Simulation summary

DFT-r2SCAN predicts that V4Mo3Cr2 (C2/m, monoclinic) has a volume-normalized absorption cross section of a small nanosphere in water (400–700 nm) of 9.5 μm²/μm³ and a volume-normalized absorption cross section of a small nanosphere in water (700–1350 nm) of 3.8 μm²/μm³.